Within r2SCAN, orthorhombic Cu$_{2}$Al [Cmcm] is found to have an interband ε2 (0.5 eV) of 38, an interband ε2 (0.75 eV) of 23, an interband ε2 (1 eV) of 12, an interband ε2 (1.25 eV) of 7.4, an interband ε2 (1.5 eV) of 7.0 and an interband ε2 (2 eV) of 10. Within r²SCAN+rVV10 shifted to the HSE06 gap, hexagonal Rb$_{3}$Ti$_{3}$P$_{7}$S$_{25}$ [P6$_{3}$] is found to have a refractive index at long wavelengths of 2.29, an electronic permittivity of 5.24, a refractive index at 589 nm of 2.51, a birefringence at long wavelengths of 0.051, a birefringence at 589 nm of 0.040 and an onset of direct absorption at 1 per μm of 2.35 eV. Within r2SCAN, tetragonal Ti$_{8}$CoPd$_{3}$ [P4/mmm] is found to have a volume of 15.6 Å³/atom. Within r2SCAN, the (011) surface of NaCoTiO4 [P21/m] (no spin) is found to have a surface energy of 1.10 J/m2. gamma-CsPbI$_{3}$ was studied in HSE06, where its calculated band gap equals 2.31 eV. Within PBEsol, cubic Pu$_{4}$BiAs$_{3}$ [Pm$\bar{3}$m] is found to have a density of 11.31 g/cm³, a mean distance to the nearest neighbour of 2.958 Å, a lattice constant a of 5.915 Å and a mean distance from the As site to its 6 nearest neighbours of 2.958 Å. Within r2SCAN, WRu6Al5 [Cmmm] is found to have an elastic constant (C44) of 133 GPa, an elastic constant (C55) of 131 GPa and an elastic constant (C66) of 122 GPa. Within r2SCAN, hexagonal Sr$_{2}$Mg$_{6}$Zn$_{3}$ [P$\bar{6}$2m] is found to have a volume of 25.7 Å³/atom. monoclinic Pd$_{2}$RhTe$_{4}$ [C2/m] was studied in r2SCAN, where its absorption of a small sphere in water (400 to 700 nm) equals 21 μm²/μm³ and its absorption of a small sphere in water (700 to 1350 nm) equals 4.5 μm²/μm³. Within r2SCAN, orthorhombic HgBeSe$_{2}$ [Pna2$_{1}$] is found to have a Frohlich mass (hole) of 0.65 m_e and a Frohlich mass (electron) of 0.15 m_e. Nb12RhAu3 [Pmmm] was studied in r2SCAN, where its interband ε2 (3 eV) equals 16 and its interband ε2 (5 eV) equals 9.7. cubic BaCaSnBiO$_{6}$ [F$\bar{4}$3m] (pressurized to 3 GPa) was studied in OFR2, where its volume equals 14.6 Å³/atom. Within r²SCAN with HSE06 band edges, a fluorine-site vacancy in orthorhombic KSc$_{2}$F$_{7}$ [Cmmm] (site 8q at 0.19 0.14 0.5, in the growth that favours it most) (remark: further charges may be stable) is found to have a formation energy with Fermi level in mid gap of -2.41 eV. monoclinic LiTlIrF$_{6}$ [C2/c] was studied in HSE06, where its sizes of the largest moments within atomic spheres (Ir) equals 0.54 μB. Na2TlFeO4 [P2/m, monoclinic] was studied in r²SCAN+U, where its nearest neighbours (Fe–O) equals 2.07 Å, its nearest neighbours (Tl–O) equals 2.26 Å and its nearest neighbours (Na–O) equals 2.35 Å. Within r2SCAN, tetragonal Au$_{12}$InSn$_{2}$ [I4/m] is found to have a density of 16.24 g/cm³, a mean distance to the nearest neighbour of 2.931 Å, a lattice constant a of 6.673 Å and a mean distance from the Au site to its 12 nearest neighbours of 2.969 Å. Within r²SCAN+rVV10, the (021) facet of orthorhombic Sr$_{3}$Ag$_{2}$Sn$_{3}$ [Cmcm] is found to have a work function of 2.50 eV. Within r²SCAN + SOC, cubic Ti$_{2}$NbMo [F$\bar{4}$3m] is found to have a spin magnetisation of 0.37 T. non-crystalline Al$_{90}$La$_{10}$ was studied in r2SCAN (remark: a learned potential made the glass; this method failed its lab check), where its total thermal conductivity (600 K) equals 25.6 W/(m K). Within r2SCAN, orthorhombic Ti$_{6}$CoNi$_{2}$ [Amm2] is found to have a field gradient Vzz (Co) of 1.66 ×10²¹ V/m², a field gradient's asymmetry (Co) of 0.28, a quadrupole coupling size (Co) of 16.9 MHz, a highest NQR line (Co) of 3.59 MHz, a field gradient Vzz (Ni) of -2.33 ×10²¹ V/m² and a field gradient's asymmetry (Ni) of 0.19. Within HSE06, a disordered solid solution of Sn$_{x}$Zr$_{1-x}$Se$_{2}$ (x = 0.636) [P$\bar{3}$m1] is found to have a calculated band gap with spin-orbit coupling of 0.75 eV. orthorhombic Ta$_{5}$VW$_{6}$ [Immm] was studied in r2SCAN, where its bulk modulus equals 255 GPa. Arsenic-site germanium in InAs (Δμ at the growth limit of lowest defect ΔH$_{f}$) was studied in r²SCAN+rVV10 with HSE06 band edges, where its formation energy with Fermi level at valence band top (charge 0) equals 0.91 eV and its formation energy with Fermi level at valence band top (charge -1) equals 1.02 eV. Within r2SCAN, NZP-type SrTi$_{4}$(PO$_{4}$)$_{6}$ is found to have a bulk over shear modulus of 1.23, a longitudinal sound speed of 6.75 km/s, a transverse sound speed of 4.22 km/s, a mean sound speed of 4.64 km/s, a Debye temperature of 589 K and a minimum lattice thermal conductivity of 1.5 W/(m K).